When La4ZnTe3 (Cmmm) is calculated with r2SCAN meta-GGA, the M_tot per f.u. is 0.00 μB.
When Ba4V2O8Te (C2/m) is calculated with r2SCAN meta-GGA, the M_tot per f.u. is 0.00 μB.
We ran r2SCAN meta-GGA on the tantalum iron boride TaFe2B2 (P2_1/m) and found that its M_tot per f.u. is 0.73 μB.
When the sodium strontium mercury antimonide Na2SrHgSb2 (Pmc2_1) is calculated with r2SCAN+rVV10, the M_tot per f.u. is 0.00 μB.
When Mg2SbI (P-3m1) is calculated with r2SCAN+rVV10, the M_tot per f.u. is 0.00 μB.
When the Fe-Co-Pt compound Fe3Co3Pt (I4mm) is calculated with DFT (PBEsol) (remark: another spin order may be lower), the M_tot per f.u. is 13.52 μB.
We ran r2SCANh on La17Bi6ScO36 (P1) and found that its M_tot per f.u. is 0.00 μB.
When the iron nickel sulfide Fe3NiS6 (R-3) is calculated with DFT (PBEsol) (remark: another spin order may be lower), the M_tot per f.u. is 2.76 μB.
We ran r2SCAN+rVV10 on the strontium gallium telluride SrGa2Te4 (I-4) and found that its M_tot per f.u. is 0.00 μB.
When the nickel protactinium oxide Ni3Pa2O8 (C2/m) is calculated with r2SCAN+U, the M_tot per f.u. is 0.00 μB.
We ran r2SCAN meta-GGA on the lanthanum platinum silicide La3PtSi3 (C2/m) and found that its M_tot per f.u. is 0.00 μB.
When the Mn-Pd compound Mn5Pd (P4/mmm) is calculated with PBEsol+SOC (remark: doubtful; another spin order may be lower), the M_tot per f.u. is 2.79 μB.